Computed values

K2Pb2Se4Sr (C2/m, no. 12); HSE06; volume of the conventional unit cell (18 atoms) 617.0 Å³; volume per atom 34.28 Å³
lithium arsenide (P63/mmc, no. 194); PET-OMat-S (machine-learned potential); conventional cell volume (8 atoms) 128.6 Å³
ScZrN2 (P4/mmm); HSE06; unit cell volume 46.23 Å³; number of atoms in the cell 4
Al2CuTa (I4/mmm, no. 139); WC; volume of the conventional unit cell 121.9 Å³; number of formula units Z 2; volume per atom 15.24 Å³